DFT results

Crystal  Space group  Method  Result
SnPt3S6Se2  P3m1, No. 156  PBE+D3(BJ)  cell volume V 231.1 Å³; number of atoms in the cell 12
CsZr4Te2  Cmcm  rev-vdW-DF2  cell volume V 982.5 Å³; number of atoms in the cell 28
Sn3PbSSe2Te  I4/mmm, No. 139  r2SCAN  cell volume V (32 atoms) 914.5 Å³
Pb2CGe  P-4m2  MACE-MPA-0 (machine-learned potential)  cell volume V 99.89 Å³; number of atoms in the cell 4; volume per atom 24.97 Å³
orthorhombic lanthanum scandium oxide  Pnma, No. 62  r2SCAN+D4  cell volume V (Z = 4) 264.4 Å³
Rb2Li2Cd2Se3S  C2, No. 5  r2SCAN+D3(BJ)  cell volume V (20 atoms) 512.9 Å³; volume per atom 25.65 Å³
Cd2Zn2TeSe3  Fmm2, No. 42  PET-OMat-S (machine-learned potential)  cell volume V 899.4 Å³; number of atoms in the cell 32
Sr2YScNi4Zn2  C222  r2SCAN  cell volume V (20 atoms) 396.0 Å³